Calculated properties

compound & space group & functional & result \\
\hline
FeMgTeO$_{6}$ & P312, trigonal & r2SCAN+U & average spin moment per Fe atom including induced moments 4 μ_B \\
C$_{22}$H$_{24}$CoN$_{4}$O$_{8}$ & P$\bar{1}$, triclinic & r2SCAN+rVV10 & average spin moment per Co atom including induced moments 3 μ_B \\
Fe$_{2}$SrP$_{4}$ & I4/mmm, tetragonal & r²SCAN & average spin moment per Fe atom including induced moments 0.55 μ_B \\
Cu$_{4}$Rh$_{2}$La & I4/mmm, tetragonal & r²SCAN & average spin moment per Rh atom including induced moments 0.65 μ_B \\
CrInMnO$_{4}$ & Imma, orthorhombic & r2SCAN+U & average spin moment per Mn atom including induced moments 5 μ_B; average spin moment per Cr atom including induced moments 3 μ_B \\
VB$_{2}$O$_{4}$ & C2/c, monoclinic & r2SCAN+U & average spin moment per V atom including induced moments 3 μ_B \\
MnPb$_{2}$CsCl$_{8}$ & P$\bar{1}$, triclinic & r2SCAN+U+rVV10 & average spin moment per Mn atom including induced moments 4 μ_B \\
ScPdBa$_{2}$O$_{6}$ & Fm$\bar{3}$m, cubic & r²SCAN & average spin moment per Pd atom including induced moments 1 μ_B \\
MnSn2Te3 & Pnma & r²SCAN & average spin moment per Mn atom including induced moments 4.9 μ_B \\
ZnCo$_{2}$Zr$_{2}$ & Immm, orthorhombic & r²SCAN & average spin moment per Co atom including induced moments 0.52 μ_B \\
CrAg$_{2}$O$_{2}$ & P$\bar{3}$m1, trigonal & r²SCAN & average spin moment per Cr atom including induced moments 2.81 μ_B \\
PbFCl-type EuBrF & - & r2SCAN+U & average spin moment per Eu atom including induced moments 6.99 μ_B \\